Simulation summary

chalcopyrite-type LiPN2 | PBEsol, with HSE06's band energies | hole transport relaxation time τh 37 fs | mobility of holes in the c direction for tetragonal, trigonal or hexagonal symmetry 57 cm2/V·s | μp along the axis of maximum hole mobility, from full matrix elements 57 cm2/V·s | thermopower magnitude at a hole density of 10¹⁸ cm⁻³ from the same model 590 uV/K | m*_DOS,h (HSE06 bands) 3.23 m0 | basal-plane electron mobility (tetragonal, trigonal or hexagonal crystal) 310 cm2/V·s